Simulation summary

We ran r2SCANh on Cu15IrB16Se16S16 in No. 1 and found that its conventional cell volume is 986.2 Å³, its number of formula units Z is 1 and its volume per atom is 15.41 Å³. When Ti2Sn2S7Se in No. 156 is calculated with LDA, the volume of the conventional unit cell is 242.2 Å³, the number of formula units Z is 1 and the volume per atom is 20.19 Å³. When Ca4Mn2O7 in No. 64 is calculated with PBE+U, the unit cell volume (52 atoms) is 671.8 Å³ and the volume per atom is 12.92 Å³. We ran HSE on Mg2AsI5Br2 in No. 2 and found that its cell volume V (20 atoms) is 774.0 Å³. When Ba2BeN2 in No. 139 is calculated with GGA-PBEsol, the unit cell volume (10 atoms) is 197.9 Å³ and the volume per atom is 19.79 Å³. We ran rVV10 on AlBNP in No. 156 and found that its volume of the unit cell (12 atoms) is 133.2 Å³. When RbB4CN3 in C2/c is calculated with r²SCAN, the cell volume V is 514.8 Å³ and the number of formula units Z is 4. We ran SCAN+rVV10 on Rb2Ag2SeTe in No. 187 and found that its unit-cell volume is 187.1 Å³ and its number of formula units Z is 1.